r2SCAN+rVV10 gives rhombohedral Fr2BrCl (R-3m, no. 166) an electron DOS mass mde of 0.35 m_0, a conduction-band effective DOS at 300 K of 5.1e+18 cm^-3, an energy of the next conduction band above the lowest one of 2.23 eV, an effective mass (holes) of 4.2 m_0, a density of states effective mass of holes of 18 m_0 and an effective density of states in the valence band at 300 K of 1.9e+21 cm^-3.
r2SCAN+rVV10 predicts that trigonal Cs2LiRhBr6 (P-3m1, no. 164) has an electron DOS mass mde of 4.5 m_0, a conduction-band effective DOS at 300 K of 2.4e+20 cm^-3, an energy of the next conduction band above the lowest one of 0.28 eV, an effective mass (holes) of 3.9 m_0, a density of states effective mass of holes of 7.3 m_0 and an effective density of states in the valence band at 300 K of 5e+20 cm^-3.
r2SCAN+U gives rhombohedral Sr2V(BO3)2 (R-3m, no. 166) an electron DOS mass mde of 0.57 m_0, a conduction-band effective DOS at 300 K of 1.1e+19 cm^-3, a ΔE to next CB (same spin) of 0.65 eV, an effective mass (holes) of 5.2 m_0, a density of states effective mass of holes of 6.4 m_0 and an effective density of states in the valence band at 300 K of 4.1e+20 cm^-3.
r2SCAN predicts that rhombohedral AuAlS2 (R-3m, no. 166) has an electron DOS mass mde of 0.78 m_0, a conduction-band effective DOS at 300 K of 1.7e+19 cm^-3, an energy of the next conduction band above the lowest one of 1.83 eV, an effective mass (holes) of 0.67 m_0, a density of states effective mass of holes of 2.7 m_0 and an effective density of states in the valence band at 300 K of 1.1e+20 cm^-3.
r2SCAN predicts that monoclinic dipotassium cyanamide (K2CN2) (C2/m, no. 12) has an electron DOS mass mde of 0.71 m_0, a conduction-band effective DOS at 300 K of 1.5e+19 cm^-3, an energy of the next conduction band above the lowest one of 1.29 eV, an effective mass (holes) of 4.0 m_0, a density of states effective mass of holes of 7.7 m_0 and an effective density of states in the valence band at 300 K of 5.4e+20 cm^-3.
r2SCAN predicts that monoclinic SrBePaN3 (P2_1/m, no. 11) has an electron DOS mass mde of 3.3 m_0, a conduction-band effective DOS at 300 K of 1.5e+20 cm^-3, an energy of the next conduction band above the lowest one of 0.10 eV, an effective mass (holes) of 1.5 m_0, a density of states effective mass of holes of 3.4 m_0 and an effective density of states in the valence band at 300 K of 1.6e+20 cm^-3.
r2SCAN+rVV10 gives triclinic Mg(H2PO4)2·4H2O (P-1, no. 2) an electron DOS mass mde of 0.50 m_0, a conduction-band effective DOS at 300 K of 9e+18 cm^-3, an energy of the next conduction band above the lowest one of 2.19 eV, an effective mass (holes) of 17 m_0, a density of states effective mass of holes of 14 m_0 and an effective density of states in the valence band at 300 K of 1.4e+21 cm^-3.
r2SCAN+rVV10 gives triclinic C20H20I2N8 (P-1, no. 2) an electron DOS mass mde of 13 m_0, a conduction-band effective DOS at 300 K of 1.1e+21 cm^-3, an energy of the next conduction band above the lowest one of 0.00 eV, an effective mass (holes) of 11 m_0, a density of states effective mass of holes of 8.0 m_0 and an effective density of states in the valence band at 300 K of 5.7e+20 cm^-3.
r2SCAN gives Y2Si4CN6 (P21/c) an electron DOS mass mde of 2.0 m_0, a conduction-band effective DOS at 300 K of 7e+19 cm^-3, an energy of the next conduction band above the lowest one of 0.00 eV, an effective mass (holes) of 2.6 m_0, a density of states effective mass of holes of 4.9 m_0 and an effective density of states in the valence band at 300 K of 2.7e+20 cm^-3.
r2SCAN predicts that monoclinic Li3RhO4 (C2/m, no. 12) has an electron DOS mass mde of 13 m_0, a conduction-band effective DOS at 300 K of 1.2e+21 cm^-3, a ΔE to next CB (same spin) of 0.02 eV, an effective mass (holes) of 2.4 m_0, a density of states effective mass of holes of 8.6 m_0 and an effective density of states in the valence band at 300 K of 6.3e+20 cm^-3.
r2SCAN gives triclinic Ag2AsHSe4 (P1, no. 1) an electron DOS mass mde of 0.38 m_0, a conduction-band effective DOS at 300 K of 5.8e+18 cm^-3, an energy of the next conduction band above the lowest one of 1.17 eV, an effective mass (holes) of 1.3 m_0, a density of states effective mass of holes of 2.0 m_0 and an effective density of states in the valence band at 300 K of 6.9e+19 cm^-3.
r2SCAN+rVV10 gives orthorhombic Cs8Sb2Te (Immm, no. 71) an electron DOS mass mde of 0.32 m_0, a conduction-band effective DOS at 300 K of 4.4e+18 cm^-3, an energy of the next conduction band above the lowest one of 0.68 eV, an effective mass (holes) of 1.6 m_0, a density of states effective mass of holes of 2.4 m_0 and an effective density of states in the valence band at 300 K of 9.4e+19 cm^-3.
r2SCAN gives Na2LiRhCl6 (R3) an electron DOS mass mde of 18 m_0, a conduction-band effective DOS at 300 K of 1.9e+21 cm^-3, an energy of the next conduction band above the lowest one of 0.02 eV, an effective mass (holes) of 7.0 m_0, a density of states effective mass of holes of 17 m_0 and an effective density of states in the valence band at 300 K of 1.7e+21 cm^-3.
r2SCAN+rVV10 gives trigonal CsNaPH (P3m1, no. 156) an electron DOS mass mde of 0.37 m_0, a conduction-band effective DOS at 300 K of 5.7e+18 cm^-3, an energy of the next conduction band above the lowest one of 1.10 eV, an effective mass (holes) of 2.2 m_0, a density of states effective mass of holes of 4.6 m_0 and an effective density of states in the valence band at 300 K of 2.5e+20 cm^-3.
r2SCAN+rVV10 predicts that C2H5N5 (P31) has an electron DOS mass mde of 14 m_0, a conduction-band effective DOS at 300 K of 1.3e+21 cm^-3, an energy of the next conduction band above the lowest one of 0.01 eV, an effective mass (holes) of 9.5 m_0, a density of states effective mass of holes of 14 m_0 and an effective density of states in the valence band at 300 K of 1.3e+21 cm^-3.
r2SCAN gives Li4ErY3Se8 (R-3m) an electron DOS mass mde of 0.91 m_0, a conduction-band effective DOS at 300 K of 2.2e+19 cm^-3, an energy of the next conduction band above the lowest one of 0.01 eV, an effective mass (holes) of 0.77 m_0, a density of states effective mass of holes of 2.1 m_0 and an effective density of states in the valence band at 300 K of 7.8e+19 cm^-3.
r2SCAN+U+rVV10 gives monoclinic MgFe2Cl8 (C2/m, no. 12) an electron DOS mass mde of 17 m_0, a conduction-band effective DOS at 300 K of 1.8e+21 cm^-3, a ΔE to next CB (same spin) of 0.00 eV, an effective mass (holes) of 5.7 m_0, a density of states effective mass of holes of 12 m_0 and an effective density of states in the valence band at 300 K of 1e+21 cm^-3.
r2SCAN+U+rVV10 predicts that monoclinic PdCrBr6 (C2/m, no. 12) has an electron DOS mass mde of 8.1 m_0, a conduction-band effective DOS at 300 K of 5.7e+20 cm^-3, a ΔE to next CB (same spin) of 0.71 eV, an effective mass (holes) of 1.5 m_0, a density of states effective mass of holes of 3.8 m_0 and an effective density of states in the valence band at 300 K of 1.8e+20 cm^-3.
r2SCAN+rVV10 gives monoclinic NaLiInBr3 (P2_1/m, no. 11) an electron DOS mass mde of 0.71 m_0, a conduction-band effective DOS at 300 K of 1.5e+19 cm^-3, an energy of the next conduction band above the lowest one of 0.44 eV, an effective mass (holes) of 2.7 m_0, a density of states effective mass of holes of 4.8 m_0 and an effective density of states in the valence band at 300 K of 2.7e+20 cm^-3.
r2SCAN+rVV10 predicts that orthorhombic NaAgHgBr4 (Imma, no. 74) has an electron DOS mass mde of 0.26 m_0, a conduction-band effective DOS at 300 K of 3.4e+18 cm^-3, an energy of the next conduction band above the lowest one of 0.38 eV, an effective mass (holes) of 2.3 m_0, a density of states effective mass of holes of 6.7 m_0 and an effective density of states in the valence band at 300 K of 4.3e+20 cm^-3.
r2SCAN predicts that Ag2NiTi2Se6 (P-31m) has an electron DOS mass mde of 3.6 m_0, a conduction-band effective DOS at 300 K of 1.7e+20 cm^-3, a ΔE to next CB (same spin) of 0.02 eV, an effective mass (holes) of 0.43 m_0, a density of states effective mass of holes of 0.81 m_0 and an effective density of states in the valence band at 300 K of 1.8e+19 cm^-3.
r2SCAN+rVV10 predicts that rhombohedral Na4CdP2 (R-3m, no. 166) has an electron DOS mass mde of 0.23 m_0, a conduction-band effective DOS at 300 K of 2.8e+18 cm^-3, an energy of the next conduction band above the lowest one of 2.30 eV, an effective mass (holes) of 1.4 m_0, a density of states effective mass of holes of 3.5 m_0 and an effective density of states in the valence band at 300 K of 1.7e+20 cm^-3.
r2SCAN gives triclinic Y4Al4O11 (P1, no. 1) an electron DOS mass mde of 2.7 m_0, a conduction-band effective DOS at 300 K of 1.1e+20 cm^-3, an energy of the next conduction band above the lowest one of 0.54 eV, an effective mass (holes) of 1.2 m_0, a density of states effective mass of holes of 2.2 m_0 and an effective density of states in the valence band at 300 K of 8.1e+19 cm^-3.
r2SCAN+rVV10 gives rhombohedral Na2CaPbBr6 (R3, no. 146) an electron DOS mass mde of 1.5 m_0, a conduction-band effective DOS at 300 K of 4.7e+19 cm^-3, an energy of the next conduction band above the lowest one of 0.26 eV, an effective mass (holes) of 3.8 m_0, a density of states effective mass of holes of 9.0 m_0 and an effective density of states in the valence band at 300 K of 6.8e+20 cm^-3.
r2SCAN gives hexagonal KNbSe2 (P6_3/mmc, no. 194) an electron DOS mass mde of 3.5 m_0, a conduction-band effective DOS at 300 K of 1.7e+20 cm^-3, an energy of the next conduction band above the lowest one of 0.00 eV, an effective mass (holes) of 0.63 m_0, a density of states effective mass of holes of 0.63 m_0 and an effective density of states in the valence band at 300 K of 1.3e+19 cm^-3.
r2SCAN+rVV10 predicts that RbCuRuCl6 (C2) has an electron DOS mass mde of 7.9 m_0, a conduction-band effective DOS at 300 K of 5.6e+20 cm^-3, a ΔE to next CB (same spin) of 0.11 eV, an E_CBM(opposite spin) − E_CBM of 1.54 eV, an effective mass (holes) of 7.9 m_0 and a density of states effective mass of holes of 8.6 m_0.
r2SCAN+U gives orthorhombic Ni2Mn3O8 (Pmn2_1, no. 31) an electron DOS mass mde of 1.7 m_0, a conduction-band effective DOS at 300 K of 5.7e+19 cm^-3, a ΔE to next CB (same spin) of 0.00 eV, an E_CBM(opposite spin) − E_CBM of 0.55 eV, an effective mass (holes) of 8.9 m_0 and a density of states effective mass of holes of 11 m_0.
r2SCAN gives hexagonal cadmium monoxide (CdO) (P6_3/mmc, no. 194) an electron DOS mass mde of 0.11 m_0, a conduction-band effective DOS at 300 K of 9.6e+17 cm^-3, an energy of the next conduction band above the lowest one of 4.65 eV, an effective mass (holes) of 1.1 m_0, a density of states effective mass of holes of 4.7 m_0 and an effective density of states in the valence band at 300 K of 2.6e+20 cm^-3.
r2SCAN predicts that CuCmS2 (P21/c) has an electron DOS mass mde of 0.73 m_0, a conduction-band effective DOS at 300 K of 1.6e+19 cm^-3, a ΔE to next CB (same spin) of 0.40 eV, an effective mass (holes) of 0.74 m_0, a density of states effective mass of holes of 1.0 m_0 and an effective density of states in the valence band at 300 K of 2.6e+19 cm^-3.
r2SCAN+rVV10 gives triclinic GaPSe2S2 (P1, no. 1) an electron DOS mass mde of 0.85 m_0, a conduction-band effective DOS at 300 K of 2e+19 cm^-3, an energy of the next conduction band above the lowest one of 0.81 eV, an effective mass (holes) of 0.84 m_0, a density of states effective mass of holes of 1.0 m_0 and an effective density of states in the valence band at 300 K of 2.5e+19 cm^-3.
r2SCAN gives cubic CaTeF6 (Fm-3m, no. 225) an electron DOS mass mde of 3.5 m_0, a conduction-band effective DOS at 300 K of 1.6e+20 cm^-3, an energy of the next conduction band above the lowest one of 0.29 eV, an effective mass (holes) of 1.8 m_0, a density of states effective mass of holes of 4.1 m_0 and an effective density of states in the valence band at 300 K of 2.1e+20 cm^-3.
r2SCAN+U gives orthorhombic potassium manganese trichloride (KMnCl3) (Pnma, no. 62) an electron DOS mass mde of 2.2 m_0, a conduction-band effective DOS at 300 K of 7.9e+19 cm^-3, a ΔE to next CB (same spin) of 0.00 eV, an effective mass (holes) of 4.4 m_0, a density of states effective mass of holes of 6.7 m_0 and an effective density of states in the valence band at 300 K of 4.4e+20 cm^-3.